Calculated properties

When Cd2LiMg (space group #139) is calculated with r²SCAN, the cell volume is 313.8 Å³, the number of formula units Z is 4 and the volume per atom is 19.61 Å³.
We ran r²SCAN on IO5Sm (space group #15) and found that its conventional cell volume (Z = 4) is 400.7 Å³ and its volume per atom is 14.31 Å³.
When PbPdYb (space group #189) is calculated with GGA-PBEsol, the unit cell volume (Z = 3) is 198.5 Å³.
We ran SevenNet-l3i5 (machine-learned potential) on Ba2Mg2OSb2 (space group #139) and found that its cell volume is 393.6 Å³ and its number of atoms in the cell is 14.
We ran r²SCAN on Ga2Pd4ScZn (space group #71) and found that its unit-cell volume is 484.0 Å³ and its number of formula units Z is 4.
We ran PET-MAD-S 1.6 (machine-learned potential) on Hf4Ru (space group #2) and found that its volume of the conventional unit cell is 100.3 Å³, its number of formula units Z is 1 and its volume per atom is 20.07 Å³.
We ran r2SCANh on As2EuIn2 (space group #194) and found that its unit cell volume (10 atoms) is 278.0 Å³ and its volume per atom is 27.80 Å³.
When ZrAg2Si2 (space group Fmmm) is calculated with PET-OMAD-S (machine-learned potential), the volume of the conventional unit cell is 332.2 Å³, the number of atoms in the cell is 20 and the volume per atom is 16.61 Å³.
When AgCa2 (space group #139) is calculated with PET-OMAD-S (machine-learned potential), the unit cell volume (Z = 2) is 178.2 Å³ and the volume per atom is 29.69 Å³.
When Mo2Se6W (space group #12) is calculated with rev-vdW-DF2, the cell volume is 385.9 Å³ and the number of atoms in the cell is 18.
When HgSb2Zn (space group #11) is calculated with r2SCAN+rVV10, the volume of the conventional unit cell is 224.0 Å³, the number of formula units Z is 2 and the volume per atom is 28.00 Å³.
When GeO8SiZr2 (space group #82) is calculated with r²SCAN, the unit-cell volume is 245.3 Å³ and the number of atoms in the cell is 24.
We ran revTPSS on Fe3C-type Pd3Si and found that its cell volume is 226.7 Å³ and its number of atoms in the cell is 16.
When Pt5IrSi3 (space group Amm2) is calculated with r²SCAN, the unit cell volume (Z = 2) is 262.3 Å³.
We ran CHGNet 0.3.0 (machine-learned potential) on CrNa3O4 (space group #121) and found that its unit cell volume (Z = 2) is 230.0 Å³.
When As3Ga3InSb (space group #25) is calculated with GGA-PBEsol (remark: doubtful: two programs disagree under PBEsol), the cell volume V is 203.9 Å³, the number of formula units Z is 1 and the volume per atom is 25.48 Å³.
We ran GGA-PBE on C2TaZr (space group #123) and found that its volume of the unit cell is 47.68 Å³, its number of atoms in the cell is 4 and its volume per atom is 11.92 Å³.
When InNbO4 (space group P21212) is calculated with GGA-PBEsol, the unit cell volume is 145.1 Å³ and the number of formula units Z is 2.
We ran r²SCAN on Li2Mo2N4Zn (space group #166) and found that its cell volume (hexagonal axes) is 267.8 Å³, its number of formula units Z is 3 and its volume per atom is 9.920 Å³.
When monoclinic NaS2Sb is calculated with PBE+D3, the volume of the unit cell is 364.8 Å³ and the number of atoms in the cell is 16.
When YTa2Ge2 (space group I4/mmm) is calculated with PET-OMAD-S (machine-learned potential), the volume of the conventional unit cell (Z = 2) is 189.7 Å³ and the volume per atom is 18.97 Å³.
When AlGaN2 (space group #156) is calculated with GGA-PBEsol, the volume of the unit cell is 174.6 Å³ and the number of atoms in the cell is 16.
When HfMn2N (space group #129) is calculated with r²SCAN, the volume of the unit cell is 103.2 Å³, the number of formula units Z is 2 and the volume per atom is 12.90 Å³.
We ran vdW-DF-C09 on Ga2IrTi5 (space group #139) and found that its volume of the conventional unit cell (16 atoms) is 243.9 Å³.
When Fe2SiV (space group #225) is calculated with r²SCAN, the volume of the conventional unit cell (16 atoms) is 178.4 Å³.
When Se2Zr (space group #225) is calculated with optB88-vdW, the unit cell volume (Z = 4) is 289.3 Å³ and the volume per atom is 24.10 Å³.
When Rh2Ti (space group #12) is calculated with MACE-MPA-0 (machine-learned potential), the unit-cell volume is 174.6 Å³, the number of atoms in the cell is 12 and the volume per atom is 14.55 Å³.
When Ag2SrTe2 (space group #139) is calculated with r²SCAN, the unit cell volume (Z = 2) is 279.0 Å³.
When Mo2S3 (space group #11) is calculated with r2SCAN+rVV10, the conventional cell volume (10 atoms) is 164.7 Å³.
We ran EAM (force field) on Co3NiCu3 (space group Imm2) and found that its cell volume (Z = 2) is 159.8 Å³ and its volume per atom is 11.41 Å³.
We ran HSE on chalcopyrite BeP2Sn and found that its volume of the unit cell is 315.2 Å³ and its number of formula units Z is 4.
We ran GGA-PBEsol on B3NP2 (space group #36) and found that its unit-cell volume is 229.9 Å³ and its number of atoms in the cell is 24.